Q: What does r2SCAN give for WRb4O5 (Cm, no. 8)?
A: The total spin moment per formula unit is 0.00 μB.

Task: estimate the r2SCAN+rVV10 result for BaCsP (Pnma, no. 62).
Answer: total spin moment per formula unit 0.00 μB